When the Sc-Ru-Co compound Sc$_2$Ru$_3$Co (space group R$\bar{3}$m, no. 166) (uniaxially strained by -1% along [0001]) is calculated with PBEsol+DMFT, the Sommerfeld coefficient γ is 16.458 mJ/(mol K²).
When Nb$_2$PtS$_4$Se$_2$ (space group C2/m, no. 12) is calculated with PBEsol+DMFT, the Sommerfeld coefficient γ is 3.465 mJ/(mol K²).
We ran PBEsol+DMFT on titanium indium oxide (Ti$_3$InO) (space group Cmcm, no. 63) (at a pressure of 9 GPa) and found that its Sommerfeld coefficient γ is 8.975 mJ/(mol K²).
We ran PBEsol+DMFT on Ni3Bi (space group Fmmm) and found that its Sommerfeld coefficient γ is 12.692 mJ/(mol K²).
We ran PBEsol+DMFT on the (110) surface plane of zirconium niobium oxide (ZrNbO$_4$) (space group I4$_1$md, no. 109) (film 4.8 angstroms in thickness) and found that its Sommerfeld coefficient γ is 8.112 mJ/(mol K²).
When the Ta-Mo-W compound Ta$_2$MoW$_3$ (space group Cmmm, no. 65) is calculated with PBEsol+DMFT, the Sommerfeld coefficient γ is 7.020 mJ/(mol K²).
We ran PBEsol+DMFT on lanthanum titanium nitride (LaTiN$_2$) (space group R$\bar{3}$m, no. 166) and found that its Sommerfeld coefficient γ is 3.084 mJ/(mol K²).
When the Ru-Co-Ni-Al compound Ru$_2$CoNi$_2$Al$_3$ (space group R3m, no. 160) (uniaxially strained by +2% along [1$\bar{1}$00]) is calculated with PBEsol+DMFT, the Sommerfeld coefficient γ is 94.32 mJ/(mol K²).
When FeCoGaGe (space group P4/nmm) (1 + 1 superlattice) is calculated with PBEsol+DMFT, the Sommerfeld coefficient γ is 6.444 mJ/(mol K²).
We ran PBEsol+DMFT on LiMoPO (space group Pmma) (-2.4% biaxial strain in the (100) plane) and found that its Sommerfeld coefficient γ is 13.720 mJ/(mol K²).
When barium iridium rhodium oxide (BaIrRhO$_6$) (space group P312, no. 149) (uniaxially strained by +1% along [0001]) is calculated with PBEsol+DMFT, the Sommerfeld coefficient γ is 8.127 mJ/(mol K²).
When the Co-Ni-Al compound Co$_2$NiAl$_3$ (space group P4/mmm, no. 123) is calculated with PBEsol+DMFT, the Sommerfeld coefficient γ is 12.162 mJ/(mol K²).
We ran PBEsol+DMFT on lanthanum ruthenium cobalt silicide (LaRuCoSi$_2$) (space group I$\bar{4}$m2, no. 119) and found that its Sommerfeld coefficient γ is 6.095 mJ/(mol K²).
We ran PBEsol+DMFT on vanadium platinum sulfide (VPt$_2$S$_6$) (space group P$\bar{3}$m1, no. 164) (at a pressure of 4 GPa) and found that its Sommerfeld coefficient γ is 36.342 mJ/(mol K²).
When the W-Ir-Ni compound W$_2$IrNi (space group Pmm2, no. 25) (uniaxially strained by +3% along [100]) is calculated with PBEsol+DMFT, the Sommerfeld coefficient γ is 6.708 mJ/(mol K²).
When B2 TaRu (space group Pm-3m) is calculated with PBEsol+DMFT, the Sommerfeld coefficient γ is 9.698 mJ/(mol K²).
We ran PBEsol+DMFT on rhodium cobalt germanide (Rh$_2$CoGe) (space group I4/mmm, no. 139) and found that its Sommerfeld coefficient γ is 34.656 mJ/(mol K²).
We ran PBEsol+DMFT on Ag3RuF7 (space group Cm) and found that its Sommerfeld coefficient γ is 47.30 mJ/(mol K²).
When Co3NiSe2S6 (space group C2/m) is calculated with PBEsol+DMFT, the Sommerfeld coefficient γ is 19.78 mJ/(mol K²).
When Ni$_5$S$_5$O$_3$ (space group Cm, no. 8) is calculated with PBEsol+DMFT, the Sommerfeld coefficient γ is 27.24 mJ/(mol K²).
We ran PBEsol+DMFT on the Hf-Fe-Al compound HfFe$_3$Al$_2$ (space group Cmmm, no. 65) and found that its Sommerfeld coefficient γ is 30.582 mJ/(mol K²).
We ran PBEsol+DMFT on the Ni-Ag-In compound NiAgIn$_4$ (space group P4/mmm, no. 123) and found that its Sommerfeld coefficient γ is 5.652 mJ/(mol K²).
When the Hf-V compound HfV$_3$ (space group Fm$\bar{3}$m, no. 225) is calculated with PBEsol+DMFT, the Sommerfeld coefficient γ is 26.440 mJ/(mol K²).
When the V-Ta-Ir compound V$_2$TaIr$_9$ (space group P4/mmm, no. 123) is calculated with PBEsol+DMFT, the Sommerfeld coefficient γ is 14.08 mJ/(mol K²).
We ran PBEsol+DMFT on cubic perovskite NbBaO$_3$ (at a pressure of 12 GPa) and found that its Sommerfeld coefficient γ is 3.885 mJ/(mol K²).
We ran PBEsol+DMFT on the (101) surface plane of Ti-Pd compound Ti$_3$Pd$_2$ (space group P4/mmm, no. 123) (film 5.6 angstroms in thickness) and found that its Sommerfeld coefficient γ is 32.925 mJ/(mol K²).
We ran PBEsol+DMFT on tantalum titanium silicide (TaTiSi$_2$) (space group Pmc2$_1$, no. 26) (2/2 superlattice) and found that its Sommerfeld coefficient γ is 4.708 mJ/(mol K²).
When the V-Fe-Ni compound VFeNi$_2$ (space group P4/mmm, no. 123) is calculated with PBEsol+DMFT, the Sommerfeld coefficient γ is 20.840 mJ/(mol K²).
We ran PBEsol+DMFT on the (10$\bar{1}$0) surface plane of hafnium nickel selenide (Hf$_6$NiSe$_2$) (space group P$\bar{6}$2m, no. 189) (film 6.3 angstroms in thickness) and found that its Sommerfeld coefficient γ is 29.178 mJ/(mol K²).
When nickel cobalt silicide (Ni$_2$CoSi) (space group F$\bar{4}$3m, no. 216) is calculated with PBEsol+DMFT, the Sommerfeld coefficient γ is 8.864 mJ/(mol K²).
We ran PBEsol+DMFT on nickel carbide (Ni$_2$C) (space group P4$_2$/mnm, no. 136) (lattice fixed to that of Ni$_2$N) and found that its Sommerfeld coefficient γ is 2.925 mJ/(mol K²).
We ran PBEsol+DMFT on Al$_4$NiPtAgRu (space group Pmmm, no. 47) and found that its Sommerfeld coefficient γ is 5.248 mJ/(mol K²).